r2SCAN+SOC run on γ-In2Se3 (P61) finished: intrinsic conductivity normalised by the relaxation time τ at 900 K = 0.00073 ×10¹⁸ per Ω m s
r2SCAN+SOC run on SnO (Pmn21) finished: intrinsic conductivity normalised by the relaxation time τ at 900 K = 0.00034 ×10¹⁸ per Ω m s
HSE06+SOC run on platinum diarsenide (PtAs2) (#205) finished: intrinsic conductivity normalised by the relaxation time τ at 600 K = 0.023 ×10¹⁸ per Ω m s, intrinsic conductivity normalised by the relaxation time τ at 900 K = 0.34 ×10¹⁸ per Ω m s
r2SCAN+SOC run on dimagnesium plumbide (Mg2Pb) (#225) (remark: The undoped crystal's own electrons and holes change the coefficient by 10 μV/K or more up to 10²⁰ per cm³ at 300 K, up to 10²⁰ at 600 K and up to 10²⁰ at 900 K, and the second set's often at heavier doping and lower temperature too. Those values, of which some even have their sign reversed, hang on the overlap, and on giving electrons and holes the same relaxation time. r2SCAN can close a real gap. HSE06 gives these bands no gap) finished: intrinsic conductivity normalised by the relaxation time τ at 300 K = 16 ×10¹⁸ per Ω m s, intrinsic conductivity normalised by the relaxation time τ at 600 K = 22 ×10¹⁸ per Ω m s, intrinsic conductivity normalised by the relaxation time τ at 900 K = 29 ×10¹⁸ per Ω m s
r2SCAN+SOC run on In2GeTe4 (I-4) (remark: The undoped crystal's own electrons and holes change the coefficient by 10 μV/K or more up to 10¹⁸ per cm³ at 600 K and up to 10¹⁹ at 900 K, and the second set's often at heavier doping and lower temperature too. Those values, of which some even have their sign reversed, hang on the gap, and on giving electrons and holes the same relaxation time. r2SCAN usually makes a gap too narrow. HSE06 gives these bands a gap of 0.99 eV) finished: intrinsic conductivity normalised by the relaxation time τ at 600 K = 0.013 ×10¹⁸ per Ω m s, intrinsic conductivity normalised by the relaxation time τ at 900 K = 0.24 ×10¹⁸ per Ω m s
r2SCAN+SOC run on CaAl2Si2-type BaCd2As2 (#164) (remark: The undoped crystal's own electrons and holes change the coefficient by 10 μV/K or more up to 10¹⁹ per cm³ at 900 K, and the second set's often at heavier doping and lower temperature too. Those values hang on the gap, and on giving electrons and holes the same relaxation time. r2SCAN usually makes a gap too narrow. HSE06 gives these bands a gap of 0.88 eV) finished: undoped electrical conductivity over relaxation time along the a axis at 600 K = 0.010 ×10¹⁸ per Ω m s, undoped electrical conductivity over relaxation time along the a axis at 900 K = 0.17 ×10¹⁸ per Ω m s, intrinsic c-axis conductivity normalised by the relaxation time τ at 600 K = 0.0017 ×10¹⁸ per Ω m s, intrinsic c-axis conductivity normalised by the relaxation time τ at 900 K = 0.034 ×10¹⁸ per Ω m s
r2SCAN+SOC run on barium phosphide (BaP3) (#12) (remark: The undoped crystal's own electrons and holes change the coefficient by 10 μV/K or more up to 10¹⁸ per cm³ at 600 K and up to 10¹⁹ at 900 K, and the second set's often at heavier doping and lower temperature too. Those values, of which some even have their sign reversed, hang on the gap, and on giving electrons and holes the same relaxation time. r2SCAN usually makes a gap too narrow. HSE06 gives these bands a gap of 1.16 eV) finished: σ/τ in the direction of maximum conductivity at zero doping and T = 600 K = 0.0085 ×10¹⁸ per Ω m s, σ/τ in the direction of maximum conductivity at zero doping and T = 900 K = 0.19 ×10¹⁸ per Ω m s, second-largest principal value of intrinsic σ/τ at 600 K = 0.0040 ×10¹⁸ per Ω m s, second-largest principal value of intrinsic σ/τ at 900 K = 0.093 ×10¹⁸ per Ω m s, electrical conductivity divided by relaxation time (undoped, third-best conducting axis, 600 K) = 0.0021 ×10¹⁸ per Ω m s, electrical conductivity divided by relaxation time (undoped, third-best conducting axis, 900 K) = 0.051 ×10¹⁸ per Ω m s
r2SCAN+SOC run on gallium aluminum antimonide (GaAlSb2) (#160) (remark: The undoped crystal's own electrons and holes change the coefficient by 10 μV/K or more up to 10¹⁸ per cm³ at 600 K and up to 10¹⁹ at 900 K, and the second set's often at heavier doping and lower temperature too. Those values hang on the gap, and on giving electrons and holes the same relaxation time. r2SCAN usually makes a gap too narrow. HSE06 gives these bands a gap of 0.81 eV) finished: intrinsic conductivity normalised by the relaxation time τ at 300 K = 5.1e-05 ×10¹⁸ per Ω m s, intrinsic conductivity normalised by the relaxation time τ at 600 K = 0.019 ×10¹⁸ per Ω m s, intrinsic conductivity normalised by the relaxation time τ at 900 K = 0.19 ×10¹⁸ per Ω m s